Calculated properties

crystal & space group & theory & result & experimental value \\
\hline
Pb2SICl & P3m1 & r²SCAN+rVV10 shifted to the HSE06 gap & zero-frequency electronic refractive index 2.53; electronic contribution to the dielectric constant 6.42; refractive index n (λ = 589 nm) 2.75; long-wavelength birefringence 0.022; optical anisotropy Δn (589 nm) 0.033; photon energy at which the direct absorption coefficient reaches 1 μm⁻¹ 2.89 eV & - \\
AgGeH2F8 & P-1 & r²SCAN+rVV10 shifted to the HSE06 gap & zero-frequency electronic refractive index 1.52; electronic contribution to the dielectric constant 2.32; refractive index n (λ = 589 nm) 1.55; long-wavelength birefringence 0.187; optical anisotropy Δn (589 nm) 0.223; Abbe number Vd 21 & - \\
Tl3Pr2AcS6 & C2/m & r²SCAN+rVV10 shifted to the HSE06 gap & zero-frequency electronic refractive index 2.53; electronic contribution to the dielectric constant 6.41; refractive index n (λ = 589 nm) 2.71; long-wavelength birefringence 0.010; optical anisotropy Δn (589 nm) 0.015; photon energy at which the direct absorption coefficient reaches 1 μm⁻¹ 3.13 eV & - \\
AuCrS2 & R-3m & r²SCAN shifted to the HSE06 gap & zero-frequency electronic refractive index 2.91; electronic contribution to the dielectric constant 8.48; refractive index n (λ = 589 nm) 3.25; long-wavelength birefringence 0.228; optical anisotropy Δn (589 nm) 0.205; photon energy at which the direct absorption coefficient reaches 1 μm⁻¹ 2.66 eV & - \\
(NH4)2SO3·H2O & P21/c & r²SCAN+rVV10 shifted to the HSE06 gap & zero-frequency electronic refractive index 1.53; electronic contribution to the dielectric constant 2.34; refractive index n (λ = 589 nm) 1.54; long-wavelength birefringence 0.014; optical anisotropy Δn (589 nm) 0.015; Abbe number Vd 57 & refractive index = 1.515 (monoclinic, at 589 nm, single value listed) \\
Ba3Cr2PuO9 & P-3m1 & r²SCAN+U shifted to the HSE06 gap & zero-frequency electronic refractive index 2.33; electronic contribution to the dielectric constant 5.45; refractive index n (λ = 589 nm) 2.58; long-wavelength birefringence 0.071; optical anisotropy Δn (589 nm) 0.164; photon energy at which the direct absorption coefficient reaches 1 μm⁻¹ 2.31 eV & - \\
Fr2AgGa3F12 & R-3m & r²SCAN shifted to the HSE06 gap & zero-frequency electronic refractive index 1.51; electronic contribution to the dielectric constant 2.28; refractive index n (λ = 589 nm) 1.52; long-wavelength birefringence 0.009; optical anisotropy Δn (589 nm) 0.009; Abbe number Vd 83 & - \\
GdTbCu2O2Te2 & P4mm & r²SCAN shifted to the HSE06 gap & zero-frequency electronic refractive index 2.80; electronic contribution to the dielectric constant 7.83; refractive index n (λ = 589 nm) 3.08; long-wavelength birefringence 0.033; optical anisotropy Δn (589 nm) 0.075; photon energy at which the direct absorption coefficient reaches 1 μm⁻¹ 2.37 eV & - \\
EuF3 & Pnma & r²SCAN shifted to the HSE06 gap & zero-frequency electronic refractive index 1.58; electronic contribution to the dielectric constant 2.49; refractive index n (λ = 589 nm) 1.59; long-wavelength birefringence 0.020; optical anisotropy Δn (589 nm) 0.021; Abbe number Vd 75 & refractive index = 1.59 (at 589 nm, only one index listed) \\
huntite-type TbFe3(BO3)4 & - & r²SCAN+U shifted to the HSE06 gap & zero-frequency electronic refractive index 1.92; electronic contribution to the dielectric constant 3.69; refractive index n (λ = 589 nm) 1.97; long-wavelength birefringence 0.077; optical anisotropy Δn (589 nm) 0.085; Abbe number Vd 23 & - \\
Tl2V3Br8 & C2/m & r²SCAN+U+rVV10 shifted to the HSE06 gap & zero-frequency electronic refractive index 1.97; electronic contribution to the dielectric constant 3.89; refractive index n (λ = 589 nm) 2.03; long-wavelength birefringence 0.064; optical anisotropy Δn (589 nm) 0.075; Abbe number Vd 23 & - \\
AgCuBr2 & Cm & r²SCAN+rVV10 shifted to the HSE06 gap & zero-frequency electronic refractive index 2.07; electronic contribution to the dielectric constant 4.27; refractive index n (λ = 589 nm) 2.15; long-wavelength birefringence 0.066; optical anisotropy Δn (589 nm) 0.078; photon energy at which the direct absorption coefficient reaches 1 μm⁻¹ 2.66 eV & - \\
Sc2Se3 & C2/m & r²SCAN shifted to the HSE06 gap & zero-frequency electronic refractive index 2.83; electronic contribution to the dielectric constant 8.00; refractive index n (λ = 589 nm) 3.30; long-wavelength birefringence 0.050; optical anisotropy Δn (589 nm) 0.093; photon energy at which the direct absorption coefficient reaches 1 μm⁻¹ 2.37 eV & - \\
ScInSe2 & R-3m & r²SCAN+rVV10 shifted to the HSE06 gap & zero-frequency electronic refractive index 3.13; electronic contribution to the dielectric constant 9.77; refractive index n (λ = 589 nm) 3.79; long-wavelength birefringence 0.265; optical anisotropy Δn (589 nm) 0.582; photon energy at which the direct absorption coefficient reaches 1 μm⁻¹ 1.92 eV & - \\
Sc2PuCl6 & C2/m & r²SCAN+rVV10 shifted to the HSE06 gap & zero-frequency electronic refractive index 2.85; electronic contribution to the dielectric constant 8.10; long-wavelength birefringence 1.204; optical anisotropy Δn (589 nm) 1.407; photon energy at which the direct absorption coefficient reaches 1 μm⁻¹ 0.69 eV & - \\
Bi2MgTiO6 & P21/c & r²SCAN shifted to the HSE06 gap + spin-orbit coupling & zero-frequency electronic refractive index 2.54; electronic contribution to the dielectric constant 6.47; refractive index n (λ = 589 nm) 2.70; long-wavelength birefringence 0.063; optical anisotropy Δn (589 nm) 0.077; Abbe number Vd 13 & - \\
Li2MgCdBi2 & P-4m2 & r²SCAN+rVV10 shifted to the HSE06 gap & zero-frequency electronic refractive index 3.71; electronic contribution to the dielectric constant 13.8; refractive index n (λ = 589 nm) 4.05; long-wavelength birefringence 0.045; optical anisotropy Δn (589 nm) 0.048; photon energy at which the direct absorption coefficient reaches 1 μm⁻¹ 0.50 eV & - \\
Sr2BeO3 & Cmce & r²SCAN shifted to the HSE06 gap & zero-frequency electronic refractive index 1.81; electronic contribution to the dielectric constant 3.28; refractive index n (λ = 589 nm) 1.84; long-wavelength birefringence 0.037; optical anisotropy Δn (589 nm) 0.042; Abbe number Vd 48 & - \\
Sr3B2Se6 & C2/c & r²SCAN+rVV10 shifted to the HSE06 gap & zero-frequency electronic refractive index 2.24; electronic contribution to the dielectric constant 5.03; refractive index n (λ = 589 nm) 2.35; long-wavelength birefringence 0.235; optical anisotropy Δn (589 nm) 0.276; photon energy at which the direct absorption coefficient reaches 1 μm⁻¹ 3.52 eV & - \\
Sr2ZnAs2 & Ibam & r²SCAN+rVV10 shifted to the HSE06 gap & zero-frequency electronic refractive index 2.95; electronic contribution to the dielectric constant 8.69; refractive index n (λ = 589 nm) 3.52; long-wavelength birefringence 0.146; optical anisotropy Δn (589 nm) 0.238; photon energy at which the direct absorption coefficient reaches 1 μm⁻¹ 1.64 eV & - \\
ordered Ba0.8Ca0.2Cl2 & R-3m & r²SCAN+rVV10 shifted to the HSE06 gap & zero-frequency electronic refractive index 1.71; electronic contribution to the dielectric constant 2.91; refractive index n (λ = 589 nm) 1.73; long-wavelength birefringence 0.001; optical anisotropy Δn (589 nm) 0.001; Abbe number Vd 47 & - \\
CuCo5O8 & R-3m & r²SCAN+U shifted to the HSE06 gap & zero-frequency electronic refractive index 2.55; electronic contribution to the dielectric constant 6.53; refractive index n (λ = 589 nm) 3.02; long-wavelength birefringence 0.035; optical anisotropy Δn (589 nm) 0.118; photon energy at which the direct absorption coefficient reaches 1 μm⁻¹ 2.18 eV & - \\
SrIBr2 & C2/m & r²SCAN+rVV10 shifted to the HSE06 gap & zero-frequency electronic refractive index 1.86; electronic contribution to the dielectric constant 3.45; refractive index n (λ = 589 nm) 1.94; long-wavelength birefringence 0.453; optical anisotropy Δn (589 nm) 0.597; photon energy at which the direct absorption coefficient reaches 1 μm⁻¹ 3.16 eV & - \\
Mg2Mn3O8 & Pmn21 & r²SCAN+U shifted to the HSE06 gap & zero-frequency electronic refractive index 2.23; electronic contribution to the dielectric constant 4.99; refractive index n (λ = 589 nm) 2.34; long-wavelength birefringence 0.207; optical anisotropy Δn (589 nm) 0.236; Abbe number Vd 16 & - \\